HSE06 with r²SCAN's spin-orbit shift run on WSe2/MoSeS van der Waals heterostructure finished: computed bandgap of MoSeS = 1.938 eV, computed bandgap of WSe2 = 1.720 eV
HSE06 with r²SCAN's spin-orbit shift run on SnS2 on ZrSSe finished: computed bandgap of ZrSSe = 1.376 eV, computed bandgap of SnS2 = 2.457 eV
HSE06 with r²SCAN's spin-orbit shift run on Mo0.75W0.25Se2/HfS2 van der Waals heterostructure finished: computed bandgap of HfS2 = 2.01 eV, computed bandgap of Mo0.75W0.25Se2 = 1.78 eV
HSE06 with r²SCAN's spin-orbit shift run on MoSeS/HfSe2 van der Waals heterostructure finished: computed bandgap of HfSe2 = 1.132 eV, computed bandgap of MoSeS = 1.938 eV
HSE06 with r²SCAN's spin-orbit shift run on MoS2/GaS van der Waals heterostructure finished: computed bandgap of GaS = 3.297 eV, computed bandgap of MoS2 = 2.074 eV
HSE06 with r²SCAN's spin-orbit shift run on MoS2/InSe van der Waals heterostructure finished: computed bandgap of InSe = 2.39 eV, computed bandgap of MoS2 = 2.07 eV
HSE06 with r²SCAN's spin-orbit shift run on SnS2/WSe2 van der Waals heterostructure finished: computed bandgap of WSe2 = 1.720 eV, computed bandgap of SnS2 = 2.457 eV
HSE06 with r²SCAN's spin-orbit shift run on CH/Mo0.75W0.25Se2 van der Waals heterostructure finished: computed bandgap of Mo0.75W0.25Se2 = 1.78 eV, computed bandgap of CH = 4.32 eV